Q: What does HSE06 give for a substitutionally disordered alloy of AgInSeS in I-42d?
A: The calculated band gap Eg is 1.20 eV.

Task: estimate the r2SCAN+U result for Ca15NiIr4O24 in P2.
Answer: bulk modulus K 121 GPa